DFT results

InCoTi2 (space group F-43m); DFT (LDA); net magnetization: 0.50 μ_B/atom
InSc3CN (space group P-3m1); DFT-r2SCAN (remark: metallic, and in good metals electrons carry most of the heat); Pugh's ratio B/G: 1.66; speed of sound (longitudinal): 6.24 km/s; transverse elastic wave velocity vt: 3.61 km/s; average sound velocity: 4.00 km/s; Debye temperature θD: 473 K; κph,min: 1.2 W/m·K
Cu3NiCo2 (space group P3m1), (11-20) facet, 6.2 Å film; DFT-r2SCAN; electronic density of states near the Fermi level (within about 0.2 eV): 0.633 states/eV per atom; spin polarization near the Fermi level: -52.14 %; largest local spin magnetic moment μ_spin: 2.157 Bohr magnetons
BaCa3C4O12 (space group R32); DFT-r2SCAN; isotropic average of the electronic dielectric tensor: 2.61